Formula	Symmetry	Case	Functional	Remark	Transition level ε(−/2−) measured from the VBM [eV]	Transition level ε(−/2−) measured down from the CBM [eV]
AlSr3Sb3	Cmce, orthorhombic	missing Sr atom, site 8f at 0 0.19 0.15	r2SCAN+rVV10 with HSE06 band edges	further charges may be stable	0.39	0.63